DFT results

compound; space group; theory; result
Cd2Mg4S3Se3; P3m1; DFT (PBEsol); "unit cell volume (12 atoms) 299.6 Å³; volume per atom 24.97 Å³"
HfMn2As2; I4/mmm; r2SCAN meta-GGA; "cell volume V 147.3 Å³; number of formula units Z 2"
ScCuS2; P-421m; optB88-vdW; cell volume V (Z = 2) 142.3 Å³
TaW2MoP4; P3m1; HSE06 hybrid DFT; "volume of the conventional unit cell 116.3 Å³; number of atoms in the cell 8; volume per atom 14.53 Å³"
NaLiTaNbO6; C2; DFT (PBEsol); unit-cell volume (20 atoms) 257.8 Å³
K3Cu3Th2S7; Cmcm; DFT (PBE); volume of the unit cell (Z = 4) 1454 Å³
rock-salt MgTe; -; r2SCAN+rVV10; "unit cell volume 208.1 Å³; number of formula units Z 4; volume per atom 26.01 Å³"
TaPd3Si2; P4/mmm; r2SCAN meta-GGA; "unit cell volume 87.57 Å³; number of atoms in the cell 6"
GaAl2MoTe6; C2; r2SCAN+rVV10; "cell volume V (Z = 8) 2458 Å³; volume per atom 30.73 Å³"
W2CrMn; Fm-3m; HSE06 hybrid DFT; volume of the conventional unit cell (Z = 4) 213.4 Å³
rutile MoO2; -; DFT (PBEsol); "cell volume V 67.50 Å³; number of atoms in the cell 6"
Cu4PtAl5; P4/mmm; DFT (PBEsol); "unit cell volume 132.4 Å³; number of atoms in the cell 10; volume per atom 13.24 Å³"